DFT results

Compound & Symmetry & Theory & Ratio of the lowest phonon gap's upper edge to its lower (1 if there is no gap) by r2SCAN & Top of the phonon spectrum by r2SCAN [cm⁻¹] & Lowest optical phonon at Γ (negative if imaginary) by r2SCAN [cm⁻¹] & Mean frequency of Ag's vibrations by r2SCAN [cm⁻¹] & Root-mean-square displacement of Ag along one axis at 298 K by r2SCAN [Å] & Root-mean-square displacement of Ag along one axis at 0 K by r2SCAN [Å] \\
\hline
AgTaS$_3$ & Cmcm, #63 & r2SCAN, harmonic & 1 & 391 & 29 & 74 & 0.192 & 0.0577 \\